Calculated properties

| Compound | Space group | Method | Elastic constant (C11) [GPa] | Elastic constant (C12) [GPa] | Elastic constant (C13) [GPa] | Elastic constant (C22) [GPa] | Elastic constant (C23) [GPa] | Elastic constant (C33) [GPa] |
|---|---|---|---|---|---|---|---|---|
| Nb$_2$O$_5$ (niobium pentoxide) | No. 19 | r2SCAN | 89.3 | 21.4 | 18.2 | 130 | 49.1 | 128 |